DFT results

Q: What does DFT-r2SCAN give for silver manganese scandium sulfide (Ag₃MnSc₃S₈) in No. 166?
A: The m_h (∥ ab) is 0.58 mₑ and the hole effective mass along the c axis is 0.80 mₑ.

Q: What does DFT-r2SCAN give for SrSiN₂ in No. 14?
A: The rms atomic displacement of strontium per Cartesian direction at 298 K is 0.090 angstrom, the rms atomic displacement of silicon per Cartesian direction at 298 K is 0.070 angstrom and the rms atomic displacement of nitrogen per Cartesian direction at 298 K is 0.091 angstrom.

Q: What does r²SCAN+U give for Cu₃Na₅HAs₄O₁₆ in No. 2?
A: The net magnetization is 0.00 Bohr magnetons per atom.

Q: What does SevenNet-0 (machine-learned potential) give for a neutral vacancy on the N sublattice (next to 1 Cr, 3 Ti and 2 V) in titanium vanadium chromium nitride (Ti₄VCrN₆) in No. 12 (24 atoms per supercell, pure elements as reference)?
A: The ΔE_f is 1.50 eV.

Q: What does r²SCAN+rVV10 with HSE06 band edges give for the Sc₂S₃(001)/rhombohedral GeTe(112̄0) interface?
A: The E_v(Sc₂S₃) - E_v(GeTe) is -1.36 eV.

Task: estimate the r²SCAN with HSE06 band edges result for C on O's site in Bi2O3 in P21/c (site 4e at 0.22 0.05 0.34) (remark: further charges may be stable).
Answer: transition level ε(4+/2−) measured from the VBM 2.11 eV and transition level ε(4+/2−) measured down from the CBM 1.23 eV

Task: estimate the DFT-r2SCAN result for Zn₇CdSe₂Te₆ in No. 25 (+1.6% equibiaxial strain in (010)).
Answer: lowest ω_opt(Γ) (< 0 if imaginary) 32.97 cm^-1, average electronic part of the relative permittivity 7.602 and n_∞ (orientational average) 2.757

Q: What does r²SCAN+rVV10 give for barium manganese silicide (BaMnSi) in No. 129 (remark: metallic, and in good metals electrons carry most of the heat)?
A: The B/G is 1.33, the longitudinal speed of sound is 3.68 km/s, the sound velocity v_T (shear mode) is 2.25 km/s, the Debye sound velocity v_D is 2.49 km/s, the Debye temperature θ_D is 252 K and the minimum phonon thermal conductivity is 0.53 W/m-K.